compound & symmetry & functional & first-step mass gain due to Mg uptake [%] \\
\hline
Ti4Al2O & P-3m1 & r²SCAN & 4.6 \\